Computed values

| crystal | space group | functional | n$_∞$ | high-frequency relative permittivity | index of refraction at 589 nm | zero-frequency electronic birefringence Δn(0) | Δn(589 nm) | Abbe number (ν$_d$) |
|---|---|---|---|---|---|---|---|---|
| C$_{11}$H$_{22}$INO$_2$ | #4 | r²SCAN+rVV10 shifted to the HSE06 gap | 1.66 | 2.75 | 1.68 | 0.013 | 0.015 | 45 |